First-principles data

## Ga2In2Se3Te (Pm), two-dimensional crystal, 2 ML
HISS results
theoretical smallest direct gap: 1.792 eV